Formula & Space group & Functional & Real dielectric function ε$_{1}$(633 nm) & Imaginary dielectric function ε$_{2}$(633 nm) \\
\hline
Zr6PdTe2 & P-62m & r2SCAN meta-GGA & 1.1 & 23 \\
Pt6AlSn & P4/mmm & r2SCAN meta-GGA & 6.3 & 41 \\